DFT results

crystal; space group; functional; bulk modulus [GPa]
Rh(Se2O5)(SeO4); Cc; r2SCAN; 54